[HSE06] orthorhombic LaTa2O5N in Pnma: total magnetic moment per formula unit = 0.00 μB
[r²SCAN] orthorhombic CaTiAsI in Pmm2 (remark: another spin order may be lower): total spin moment per formula unit = 2.00 μB
[r²SCAN] La2MnIrN4 in Pnma: magnetic moment per formula unit = 0.00 μB
[r²SCAN] BaMg2O3 in Immm: total magnetic moment per formula unit = 0.00 μB
[r²SCAN+rVV10] ilmenite NaSbO3: total magnetic moment per formula unit = 0.00 μB
[HSE06] tetragonal RaAg2GeS4 in I-42m: total spin moment per formula unit = 0.00 μB
[r²SCAN] tetragonal SrTiTeO5 in P4/mmm: magnetic moment = 0.00 μB/formula unit
[PBE] A15 Zr3Pb: net magnetisation per formula unit = 0.00 μB
[r²SCAN+U] monoclinic CrMo2O6 in P21/c: net moment = 6.00 μB/formula unit
[r²SCAN+rVV10] Bi3O3SF in Cmc21: total magnetic moment = 0.00 μB/formula unit
[r²SCAN] cubic VIrCoGa in F-43m: magnetic moment = 2.00 μB/formula unit
[r²SCAN+rVV10] orthorhombic BaIn2Te in Cmcm: magnetic moment = 0.00 μB/formula unit